First-principles data

r2SCAN meta-GGA gives Y4C2Se [R-3m] a root-mean-square Fermi velocity of 3.57 10⁵ m/s, a plasma frequency along a of 2.91 eV, a plasma frequency along b of 2.91 eV, a plasma frequency along c of 0.82 eV and a mean plasma frequency within the layers in r2SCAN of 2.91 eV.

r2SCAN meta-GGA gives Ta3SiS6 [No. 193] an electrons per atom (filled shells, Ta 5d) of 4.0, an electrons per atom (filled shells, Si 3p) of 1.9, an electrons per atom (filled shells, S 3p) of 4.4 and a band centre from the Fermi level (filled shells, S 3p) of -4.11 eV.

r2SCAN + SOC predicts that HgMgSi2As4 [No. 82] (remark: The undoped crystal's own electrons and holes change the coefficient by 10 μV/K or more up to 10¹⁸ per cm³ at 900 K, and the second set's often at heavier doping and lower temperature too. Those values hang on the gap, and on giving electrons and holes the same relaxation time. r2SCAN usually makes a gap too narrow. HSE06 gives these bands a gap of 1.46 eV) has a undoped Seebeck coefficient with scattering by density of states (600 K) of -890 μV/K and a undoped Seebeck coefficient with scattering by density of states (900 K) of -585 μV/K.

HSE06 hybrid DFT predicts that the (0 0 1) facet of BiZr8 [No. 139] (film 4.2 angstroms in thickness) has a work function of 3.47 eV.

r2SCAN meta-GGA gives YAuSb [P63/mmc] a shear modulus of 35 GPa and a Young's modulus of 91 GPa.

r2SCAN+rVV10 predicts that BiAg2CsS3 [No. 14] has a shear modulus of 9.8 GPa, a Young's modulus of 26.6 GPa, a Poisson ratio of 0.36, a density of 5.92 g/cm³, a hydrostatic bulk modulus of 32.9 GPa and a universal anisotropy index of 6.2.

r2SCAN meta-GGA gives Cs2U2W2O13 [P-1] a nearest neighbours (W–O) of 1.74 Å, a nearest neighbours (U–O) of 1.80 Å and a nearest neighbours (Cs–O) of 3.09 Å.

r2SCAN with HSE06 band edges predicts that F on O's site in PbUO4 [Pbcm] (site 8e at 0.3 0.09 0.58) has a transition level above valence band (+1/0) of 1.63 eV and a transition level below conduction band (+1/0) of 1.51 eV.

r2SCAN+rVV10 gives BiAgTl2Br6 [No. 14] a quadrupole coupling size (Bi) of 20.0 MHz and a highest NQR line (Bi) of 3.27 MHz.

r2SCAN+rVV10 with HSE06 band edges gives the point defect V_In in AlIn3Sb4 [No. 121] (Wyckoff site 2a, x = 0, y = 0, z = 0) a transition level above valence band (+1/-3) of 0.37 eV and a transition level below conduction band (+1/-3) of 0.46 eV.

r2SCAN + SOC gives YZnAsO [P4/nmm] a undoped Seebeck coefficient with scattering by density of states (900 K) of 493 μV/K.

r2SCAN meta-GGA predicts that AgPd2Sc3 [No. 123] has a states at the Fermi level per eV per atom of its element (Sc 3d) of 0.78, a states at the Fermi level per eV per atom of its element (Pd 4d) of 0.18 and a states at the Fermi level per eV per atom of its element (Ag 4d) of 0.074.

HSE06 hybrid DFT gives Al2CoF9 [No. 164] a largest atomic moment of 3.24 μB, a magnetisation of 0.00 T and a lead of parallel spins over the best other order of -3 meV per magnetic atom.

r2SCAN meta-GGA predicts that AgPt2Ca4 [No. 166] has a reflectance (450 nm) of 43 %, a reflectance (550 nm) of 63 %, a reflectance (633 nm) of 60 % and a reflectance (650 nm) of 58 %.

r2SCAN meta-GGA predicts that Ga8As7P [No. 216] (for T = 300 K) has a frequency below which heat is carried (50%) of 50 cm-1 and a frequency below which heat is carried (90%) of 108 cm-1.

r2SCAN meta-GGA predicts that Cu3OF5 [No. 1] has a mean Bader charge (Cu) of 1.47 e, a mean Bader charge (O) of -0.92 e and a mean Bader charge (F) of -0.70 e.

r2SCAN meta-GGA gives TiVS2 [Pmma] a mean field temperature of 805 K, a magnon bandwidth of 358 meV and a fastest magnon speed of 130 km/s.

r2SCAN+rVV10 gives Fm-3m ZrC(100) on F-43m ZnS(100) (remark: this method failed a lab check: work of separation) a work of separation of 1.11 J/m².

r2SCAN meta-GGA predicts that Gd2CoSi2 [C2/m] has an elongation of the equilibrium shape of 1.21, a flatness of the equilibrium shape of 1.22, a share of the equilibrium shape on its main form of face of 28 %, a mean surface energy of the equilibrium shape of 1.268 J/m², a formation energy of a 5 nm particle of -0.517 eV per atom and a sphericity of the equilibrium shape of 0.91.

r2SCAN+U gives MgFeTi4O10 [Amm2] a nearest neighbours (Ti–O) of 1.81 Å, a nearest neighbours (Mg–O) of 2.00 Å and a nearest neighbours (Fe–O) of 2.01 Å.

Meep, on r2SCAN gives TaSnS2 [No. 194] (gap: HSE06, wavelength: 248, period: 100, width: 30, height: 200) (remark: a lower bound) a wire-grid extinction ratio at 248 nm of 64.9 dB.

r2SCAN meta-GGA gives Rh3MgO6 [No. 10] (remark: metallic, and in good metals electrons carry most of the heat) a bulk over shear modulus of 2.82, a longitudinal sound speed of 6.89 km/s, a transverse sound speed of 3.38 km/s, a mean sound speed of 3.80 km/s, a Debye temperature of 510 K and a minimum lattice thermal conductivity of 1.5 W/(m K).

HSE06 + SOC gives conduction electrons in SnZn2GeN4 [No. 82] a Seebeck coefficient at 300 K (doping 1e+18 per cm³) of -265 μV/K, a Seebeck coefficient at 300 K (doping 1e+19 per cm³) of -101 μV/K and a Seebeck coefficient at 300 K (doping 1e+20 per cm³) of -27 μV/K.

r2SCAN+rVV10 gives C10H15CaNO9P2 [P-1] an elastic constant (C45) of -2.5 GPa, an elastic constant (C46) of 3.0 GPa and an elastic constant (C56) of -2.9 GPa.